Calculated properties

* CsRbH2Po2 in #38: WC (remark: doubtful: it includes the strain energy of another functional's geometry) mixing enthalpy with respect to Amm2 RbHPo and Amm2 CsHPo 3.613 meV per atom